r2SCAN run on Ti6Ni7Ga16 in Fm-3m finished: field gradient Vzz (Ti) = 3.45 ×10²¹ V/m², field gradient's asymmetry (Ti) = 0.00, quadrupole coupling size (Ti) = 20.6 MHz, highest NQR line (Ti) = 4.42 MHz
r2SCAN run on SrCo3B2 in P6/mmm finished: field gradient Vzz (Sr) = 23.3 ×10²¹ V/m², field gradient's asymmetry (Sr) = 0.00, quadrupole coupling size (Sr) = 172 MHz, highest NQR line (Sr) = 28.6 MHz, field gradient Vzz (Co) = -2.77 ×10²¹ V/m², field gradient's asymmetry (Co) = 0.12
r2SCAN run on Hf3Pd3Sb4 in I-43d finished: field gradient Vzz (Hf) = 4.51 ×10²¹ V/m², field gradient's asymmetry (Hf) = 0.00, quadrupole coupling size (Hf) = 367 MHz, highest NQR line (Hf) = 78.7 MHz, field gradient Vzz (Sb) = -12.3 ×10²¹ V/m², field gradient's asymmetry (Sb) = 0.00
r2SCAN run on Y2Au6In in P-3m1 finished: field gradient Vzz (Y) = -4.50 ×10²¹ V/m², field gradient's asymmetry (Y) = 0.00, field gradient Vzz (In) = 3.11 ×10²¹ V/m², field gradient's asymmetry (In) = 0.00, quadrupole coupling size (In) = 58.1 MHz, highest NQR line (In) = 9.68 MHz
r2SCAN run on CaYGa in Pnma finished: field gradient Vzz (Ca) = -0.57 ×10²¹ V/m², field gradient's asymmetry (Ca) = 0.13, quadrupole coupling size (Ca) = 0.566 MHz, highest NQR line (Ca) = 0.121 MHz, field gradient Vzz (Y) = 3.56 ×10²¹ V/m², field gradient's asymmetry (Y) = 0.19
r2SCAN+U run on KFeHBP2O9 in P-1 finished: field gradient Vzz (K) = 1.53 ×10²¹ V/m², field gradient's asymmetry (K) = 0.40, quadrupole coupling size (K) = 2.23 MHz, highest NQR line (K) = 1.14 MHz, field gradient Vzz (Fe) = 1.70 ×10²¹ V/m², field gradient's asymmetry (Fe) = 0.50
r2SCAN+U run on LiSrFeF6 in P21/c finished: field gradient Vzz (Li) = -0.059 ×10²¹ V/m², field gradient's asymmetry (Li) = 0.66, quadrupole coupling size (Li) = 0.057 MHz, highest NQR line (Li) = 0.030 MHz, field gradient Vzz (Sr) = -1.87 ×10²¹ V/m², field gradient's asymmetry (Sr) = 0.16
r2SCAN run on SrO3 in Aea2 finished: field gradient Vzz (Sr) = -5.32 ×10²¹ V/m², field gradient's asymmetry (Sr) = 0.42, quadrupole coupling size (Sr) = 39.2 MHz, highest NQR line (Sr) = 6.44 MHz
r2SCAN run on Mg2CuZn in Cmcm finished: field gradient Vzz (Mg) = -0.68 ×10²¹ V/m², field gradient's asymmetry (Mg) = 0.44, quadrupole coupling size (Mg) = 3.28 MHz, highest NQR line (Mg) = 0.951 MHz, field gradient Vzz (Cu) = -3.69 ×10²¹ V/m², field gradient's asymmetry (Cu) = 0.76
r2SCAN run on La3Ag2In2 in C2/m finished: field gradient Vzz (Ag) = 15.1 ×10²¹ V/m², field gradient's asymmetry (Ag) = 0.21, field gradient Vzz (In) = 8.60 ×10²¹ V/m², field gradient's asymmetry (In) = 0.35, quadrupole coupling size (In) = 161 MHz, highest NQR line (In) = 26.5 MHz
r2SCAN+rVV10 run on K2LaYS4 in P2/m finished: field gradient Vzz (La) = 6.32 ×10²¹ V/m², field gradient's asymmetry (La) = 0.41, quadrupole coupling size (La) = 31.5 MHz, highest NQR line (La) = 6.63 MHz, field gradient Vzz (Y) = 2.32 ×10²¹ V/m², field gradient's asymmetry (Y) = 0.03
r2SCAN+rVV10 run on Cs3LuAs2S8 in P-1 finished: field gradient Vzz (Lu) = -13.7 ×10²¹ V/m², field gradient's asymmetry (Lu) = 0.40, quadrupole coupling size (Lu) = 1156 MHz, highest NQR line (Lu) = 244 MHz